First-principles data

orthorhombic lanthanum tin phosphide La6SnP4 (No. 63) by r2SCAN+rVV10 -> shear modulus 32.8 GPa, elastic modulus (E) 84.0 GPa, Poisson's ratio ν 0.28, ρ_calc 5.40 g/cm³, bulk modulus B 64.5 GPa, elastic anisotropy index Aᵁ 0.43
Ca2Sc2Sn2O (I4/mmm) by DFT-r2SCAN -> shear modulus 43.2 GPa, elastic modulus (E) 106 GPa, Poisson's ratio ν 0.23, ρ_calc 4.35 g/cm³, bulk modulus B 63.4 GPa, elastic anisotropy index Aᵁ 0.48
tetragonal lanthanum nickel silver silicide La2Ni3AgSi4 (No. 115) by DFT-r2SCAN -> shear modulus 67.7 GPa, elastic modulus (E) 172 GPa, Poisson's ratio ν 0.27, ρ_calc 6.62 g/cm³, bulk modulus B 124 GPa, elastic anisotropy index Aᵁ 0.34
Sc3Ni2Ag3 (P-62m) by DFT-r2SCAN -> shear modulus 35.4 GPa, elastic modulus (E) 94.8 GPa, Poisson's ratio ν 0.34, ρ_calc 6.90 g/cm³, bulk modulus B 96.6 GPa, elastic anisotropy index Aᵁ 0.20
cubic hafnium tantalum carbide Hf10Ta6C15 (No. 229) by DFT-r2SCAN -> shear modulus 197 GPa, elastic modulus (E) 474 GPa
rhombohedral Ag-Au-Zn-Al compound AgAu4Zn2Al (No. 166) by DFT-r2SCAN -> shear modulus 17.8 GPa, elastic modulus (E) 50.9 GPa, Poisson's ratio ν 0.43, ρ_calc 13.5 g/cm³, bulk modulus B 127 GPa, elastic anisotropy index Aᵁ 8.2
HgZnTe2 (Cm) by r2SCAN+rVV10 -> shear modulus 18.3 GPa, elastic modulus (E) 48.7 GPa, Poisson's ratio ν 0.33, ρ_calc 6.94 g/cm³, bulk modulus B 47.4 GPa, elastic anisotropy index Aᵁ 0.91
monoclinic potassium cadmium telluride K2Cd3Te4 (No. 6) by r2SCAN+rVV10 -> shear modulus 9 GPa, elastic modulus (E) 24 GPa
monoclinic Ba4Au2AsP (No. 10) by r2SCAN+rVV10 -> shear modulus 15.3 GPa, elastic modulus (E) 39.2 GPa, Poisson's ratio ν 0.28, ρ_calc 5.98 g/cm³, bulk modulus B 28.9 GPa, elastic anisotropy index Aᵁ 2.2
cubic Sc-Mg-Ag-Al compound ScMgAgAl (No. 216) by DFT-r2SCAN -> shear modulus 36.8 GPa, elastic modulus (E) 94.9 GPa, Poisson's ratio ν 0.29, ρ_calc 4.48 g/cm³, bulk modulus B 75.6 GPa, elastic anisotropy index Aᵁ 3.1
rhombohedral As2PoSe2 (No. 166) by r2SCAN+D4 -> shear modulus 19 GPa, elastic modulus (E) 48 GPa
Ca2Pt4AgGa3 (P-4m2) by DFT-r2SCAN -> shear modulus 29.5 GPa, elastic modulus (E) 81.5 GPa, Poisson's ratio ν 0.38, ρ_calc 10.4 g/cm³, bulk modulus B 115 GPa, elastic anisotropy index Aᵁ 0.49
monoclinic scandium indium telluride ScInTe3 (No. 12) by r2SCAN+rVV10 -> shear modulus 17 GPa, elastic modulus (E) 46 GPa
trigonal BaBiAsO6 (No. 149) by DFT-r2SCAN -> shear modulus 40.1 GPa, elastic modulus (E) 106 GPa, Poisson's ratio ν 0.31, ρ_calc 6.15 g/cm³, bulk modulus B 88.2 GPa, elastic anisotropy index Aᵁ 1.2
monoclinic Sr-Sn compound Sr5Sn2 (No. 15) by DFT-r2SCAN -> shear modulus 11.5 GPa, elastic modulus (E) 29.3 GPa, Poisson's ratio ν 0.27, ρ_calc 3.78 g/cm³, bulk modulus B 20.4 GPa, elastic anisotropy index Aᵁ 2.2
LaAuZn2 (Cmcm) by DFT-r2SCAN -> shear modulus 26.3 GPa, elastic modulus (E) 71.4 GPa, Poisson's ratio ν 0.35, ρ_calc 9.43 g/cm³, bulk modulus B 80.7 GPa, elastic anisotropy index Aᵁ 0.99